Simulation summary

- LiAgAl2 in P4/mmm: PET-OMat-S (machine-learned potential) conventional cell volume 63.72 Å³, number of atoms in the cell 4, volume per atom 15.93 Å³
- Zn2ThSe4 in Cccm, orthorhombic: r²SCAN conventional cell volume (Z = 4) 674.0 Å³
- HfSnGe2O8 in Cm, monoclinic: PBEsol conventional cell volume (Z = 2) 291.7 Å³
- (NO2)AsF6 in C2/m, monoclinic: r2SCAN+rVV10 conventional cell volume 239.6 Å³, number of formula units Z 2, volume per atom 11.98 Å³
- MgSiO3 ilmenite: PET-MAD-S 1.6 (machine-learned potential) conventional cell volume (hexagonal axes, Z = 6) 262.8 Å³
- Sr2Pd2Tl in Immm, orthorhombic: r²SCAN conventional cell volume 260.4 Å³, number of atoms in the cell 10
- V4Mo3Mn in P4/mmm, tetragonal: r²SCAN conventional cell volume (Z = 1) 112.8 Å³
- Y5CoLi4 in P4/mmm, tetragonal: PBEsol conventional cell volume (10 atoms) 232.7 Å³, volume per atom 23.27 Å³
- GaTaF6 in R-3: r²SCAN conventional cell volume (hexagonal axes, 24 atoms) 425.0 Å³
- PdAgN2 in R-3m, rhombohedral: PBEsol conventional cell volume (hexagonal axes) 147.7 Å³, number of formula units Z 3
- Li7ZnSi in P3m1, trigonal: PBE conventional cell volume 141.1 Å³, number of formula units Z 1
- Nb2TaW6 in C2/m: r²SCAN conventional cell volume (Z = 2) 296.5 Å³